Calculations on Ag4NiMg5 (P4/mmm, tetragonal) with DFT (r2SCAN) yield a ρλ figure of merit along the worst transport axis of 11.4 ×10⁻¹⁶ Ω m².
With DFT (r2SCAN), we obtain for Cu4LaSr (Pmmm, orthorhombic) a plasma energy ħω_p of 4.52 eV, an rms Fermi velocity ⟨v_F²⟩^(1/2) of 5.04 ×10⁵ m/s, a figure of merit ρ0λ of 13.3 ×10⁻¹⁶ Ω m², a plasma frequency along the direction where it is lowest of 3.91 eV, a largest principal plasma frequency of 4.97 eV and a ρλ product along the best axis of 11.8 ×10⁻¹⁶ Ω m².